Computed values

## BaGe$_{2}$P$_{2}$ (P4$_{2}$mc)
HSE06 results
theoretical direct band gap: 1.35 eV
theoretical electronic band gap E$_{g}$ with SOC included: 1.25 eV

## Li18Ta17ReO36 (Cm)
r2SCAN results
mass per unit volume: 9.62 g/cm^3
energy above the convex hull of competing phases: 78 meV/atom
energy of cohesion: 6.31 eV atom⁻¹